DFT-r2SCAN run on cuprite dicopper oxide, defect pair of interstitial hydrogen and chlorine replacing oxygen (remark: the host may rearrange around Cl_O(-1)) finished: pairing energy ((Cl(O)–H(i))′ from Cl(O)′ + H(i)×, > 0 is attractive) = 0.74 eV
DFT-PBEsol run on Mg2CdSc6Hg3 (space group Cmmm), on the lattice of Mg2CdSc6Zn3 finished: lowest zone-centre optic mode frequency (negative when imaginary) = 48.88 1/cm
DFT-HSE06 run on tetragonal Ba4Zr3TiO12 (space group P4/mmm), 3d5/2 core orbital of zirconium finished: BE relative to the VBM = 177.62 eV
DFT-r2SCAN run on monoclinic manganese(II) iodate (Mn(IO3)2) (space group P2_1) finished: average spin moment per Mn atom including induced moments = 5 μB
DFT-r2SCAN run on hexagonal Sc3Pt3Zn2 (space group P6_3/mcm) finished: real part of the relative permittivity at 633 nm = -6.8, imaginary part of the dielectric constant at a wavelength of 633 nm = 15
r2SCAN+U+rVV10 shifted to the HSE06 gap run on orthorhombic ordered TiI0.5Br1.5 (space group Pmn2_1) finished: long-wavelength refractive index = 2.02, ε_inf = 4.09, refractive index at a wavelength of 589 nm = 2.11, Δn(λ → ∞) = 0.102, birefringence value (Δn) at λ = 589 nm = 0.168, direct optical absorption onset E_onset at 1 μm⁻¹ = 2.68 eV
DFT-r2SCAN run on rhombohedral Y2ScAlO6 (space group R-3) finished: effective mass of electrons = 0.97 m₀
DFT-r2SCAN run on Sr2GaAlS5 (space group Cmc21) finished: dominant Raman mode frequency = 326 1/cm, Raman peak area percent (strongest line) = 23, absolute Raman scattering efficiency of the strongest line = 290 ×10⁻⁹ per cm per sr, sum of the scattering efficiencies of all Raman lines = 1300 ×10⁻⁹ per cm per sr, ⟨ε∞⟩ = 5.15
DD-RSH-CAM run on low quartz (silicon dioxide), cadmium replacing silicon finished: zero-phonon line energy E_ZPL for capture of an electron by the defect with charge -1 = 5.29 eV, reorganization energy for electron capture by the q = -1 defect = 1.76 eV, average phonon energy for electron capture in charge state -1 = 88 meV, classical CC-diagram barrier to nonradiative electron trapping by a defect of charge -1 = 1.77 eV, emission peak energy for radiative electron capture in charge state -1 = 3.53 eV, PL FWHM (300 K, electron capture, initial charge -1) = 0.96 eV
DFT-r2SCAN run on tetragonal NbV3Mo4 (space group P4/mmm) finished: B0 = 233 GPa
DFT-r2SCAN run on PtGaTaO6 (space group P42nm) finished: hull distance = 27 meV per atom, cohesive energy per atom = 5.70 eV per atom, volumetric mass density = 9.19 g/cm^3, energy of formation including the spin-orbit interaction = -1.983 eV per atom
DFT-r2SCAN run on tetragonal Y3Co2B2N3 (space group I4/mmm) finished: calculated energy band gap = 0.00 eV